monoclinic Ga$_{2}$GeO$_{5}$ (space group C2/c, monoclinic), (31$\bar{1}$)-oriented surface by r2SCAN → surface energy 1.38 J/m2
CrMo17N36 (space group R3m), (10-14) surface, no spin by r2SCAN (remark: may be polar) → surface energy 2.45 J/m2
rhombohedral Li$_{2}$AgGa$_{2}$ (space group R$\bar{3}$m, rhombohedral), (10$\bar{1}$1)-oriented surface by r2SCAN → surface energy 0.56 J/m2
rhombohedral Hf$_{2}$Nb$_{2}$C$_{3}$ (space group R$\bar{3}$m, rhombohedral), (0001)-oriented surface by r2SCAN → surface energy 2.58 J/m2
Fe2USi2 (space group I4/mmm, No. 139), (101) facet, outermost layer half a layer of U, subsurface Fe by r2SCAN → surface energy 1.98 J/m2
monoclinic Na$_{4}$CaBi$_{2}$ (space group P2$_{1}$/m, monoclinic), (010)-oriented surface by r2SCAN+rVV10 → surface energy 0.44 J/m2
tetragonal Ti$_{6}$Ru$_{3}$ZnAl$_{2}$ (space group I4/mmm, tetragonal), (101)-oriented surface by r2SCAN → surface energy 1.94 J/m2
monoclinic Ga$_{2}$Ti$_{7}$O$_{6}$ (space group C2/m, monoclinic), (30$\bar{1}$)-oriented surface by r2SCAN → surface energy 1.31 J/m2